Simulation summary

| formula | space group | functional | remark | net magnetic moment per formula unit [μB] |
|---|---|---|---|---|
| trigonal ZrMgCu2O4 | #164 | r²SCANh | - | 0.00 |
| orthorhombic NiO2H | #31 | r²SCAN+U+rVV10 | - | 1.0 |
| tetragonal AlInHgS4 | #82 | HSE06 | - | 0.00 |
| MoAsTe2 | P-3m1 | optB86b-vdW | - | 0.00 |
| orthorhombic CuCl2 | #36 | HSE06+D3 | - | 0.00 |
| hexagonal Zn3Na2As2Te | #186 | PBE | - | 0.00 |
| monoclinic Pt2VZrSe8 | #10 | rVV10 | another spin order may be lower | 1.15 |
| 4H-ZnS | - | r²SCANh | - | 0.00 |